Rh₃Co₇ (space group Amm2, No. 38) by PBEsol+DMFT → γ 124.9 mJ/(mol K²)